Computed values

Crystal, Space group, System, Theory, Result
tetragonal SrHfO3, I4/mcm, electrons, HSE06+SOC, (S²σ/τ)_max at T = 300 K 7.4 ×10¹⁰ W/(m K² s); (S²σ/τ)_max at T = 600 K 25 ×10¹⁰ W/(m K² s); (S²σ/τ)_max at T = 900 K 51 ×10¹⁰ W/(m K² s)
Sr2GaSbAs, "P2_1/m, #11", -, r2SCAN+rVV10, mean Bader effective charge Q_B of Sr 1.41 e; mean Bader effective charge Q_B of Ga -0.15 e; mean Bader effective charge Q_B of Sb -1.12 e; mean Bader effective charge Q_B of As -1.54 e
Pd12Sn3Sb, "P4/mmm, #123", -, r2SCAN, bulk elastic modulus 166 GPa
InOsO4, "P2_1/c, #14", -, r2SCAN, magnetic moment 0.00 μ_B/atom